Within r2SCAN+rVV10, CdH10C8O12 in P-1 is found to have a C44 of 19.9 GPa, a C55 of 17.6 GPa, a C66 of 32.0 GPa, a C14 of -1.2 GPa, a C15 of 7.1 GPa and a C16 of -31.4 GPa.
Within r2SCAN+U+rVV10, UTiI6 in C2/m is found to have a C44 of 4.0 GPa, a C55 of 4.1 GPa, a C66 of 7.7 GPa, a C15 of 0.6 GPa, a C25 of -0.5 GPa and a C35 of -0.1 GPa.
Within r²SCAN, Al3GaAu2Ca2 in Cm, No. 8 is found to have a C46 of 0.4 GPa.
Within r²SCAN, ZnNi2Zr2 in P4/mbm, No. 127 is found to have a C11 of 193 GPa, a C12 of 106 GPa, a C13 of 119 GPa, a C33 of 187 GPa, a C44 of 55.0 GPa and a C66 of 64.5 GPa.
Zn11CuMg in C2/m, No. 12 was studied in r²SCAN, where its C46 equals -2.0 GPa.
Sc4Ag3Sn in P4/mmm was studied in r²SCAN, where its C11 equals 141 GPa, its C12 equals 43.7 GPa, its C13 equals 74.1 GPa, its C33 equals 111 GPa, its C44 equals 53.1 GPa and its C66 equals 19.8 GPa.
Within r²SCAN, TaHf4N4 in I4/m, No. 87 is found to have a C16 of 4.6 GPa.
Within r²SCAN, Ca2CuSn2 in C2/m is found to have a C46 of 2.4 GPa.
Within r2SCAN+U, V2Mn2MgO8 in Amm2, No. 38 is found to have a C44 of 37.2 GPa, a C55 of 42.8 GPa and a C66 of 30.4 GPa.
CoSc6Br10 in P-1 was studied in r2SCAN+rVV10, where its C11 equals 69.2 GPa, its C12 equals 13.8 GPa, its C13 equals 12.9 GPa, its C22 equals 60.5 GPa, its C23 equals 14.4 GPa and its C33 equals 57.5 GPa.
Sr2CoIrO6 in P-1 was studied in r2SCAN+U, where its C24 equals -7.1 GPa, its C25 equals -13.0 GPa, its C26 equals 19.5 GPa, its C34 equals 4.5 GPa, its C35 equals 0.2 GPa and its C36 equals -7.3 GPa.
Mg6Rh5Pt in Immm was studied in r²SCAN, where its C44 equals 81.4 GPa, its C55 equals 50.6 GPa and its C66 equals 81.5 GPa.